Simulation summary

We ran r2SCAN+rVV10 on KCuS (Cmcm) and found that its heat of formation is -0.85 eV atom⁻¹.
When ordered Mg<sub>0.5</sub>Zn<sub>0.5</sub>O (I4<sub>1</sub>/amd) is calculated with r2SCAN meta-GGA, the heat of formation is -2.30 eV atom⁻¹.
We ran r2SCAN+U on LiMn<sub>2</sub>VO<sub>6</sub> (R3) and found that its heat of formation is -2.15 eV atom⁻¹.
We ran PBE+D3 on ordered Mg<sub>0.75</sub>Zn<sub>0.25</sub>Se (Cm) and found that its heat of formation is -1.12 eV atom⁻¹.
We ran PET-MAD-S 1.6 (machine-learned potential) on K<sub>2</sub>MgI<sub>4</sub> (I4/mmm) and found that its heat of formation is -1.60 eV atom⁻¹.
We ran DFT (PBE) on TaWGe<sub>4</sub> (P4/mmm) and found that its heat of formation is -0.06 eV atom⁻¹.
We ran DFT (PBE) on BaLu<sub>2</sub>ZnO<sub>5</sub> (Immm) (spin polarisation off) and found that its heat of formation is -2.78 eV atom⁻¹.
We ran r2SCAN meta-GGA on Ba3ZrO5 (C2/c) and found that its heat of formation is -3.19 eV atom⁻¹.